Simulation summary

LaY2Ru (Cmcm) by r2SCAN → electron occupation of the 4d subshell per ruthenium atom 7.5, DOS-weighted average of E − E_F over occupied Ru 4d states -2.14 eV
NdHg(110) [Pm-3m]/BaCu2Se2(001) [Pnma] by r²SCAN+rVV10 with HSE06 band edges (remark: this method failed a lab check: a barrier's change between two metals on one substrate; 4f levels left out) → φ_Bn 0.81 eV, φ_Bp 0.88 eV
potassium manganese fluoride (K6MnF8) (Fm-3m) by r²SCAN+U → valence-band separation E_v1 − E_v2 within the VBM spin channel 0.00 eV, separation of the valence-band edges of the two spin channels 2.92 eV
KZnAsCl6 (P312) by r²SCAN+rVV10 → conduction-band effective mass 1.50 m₀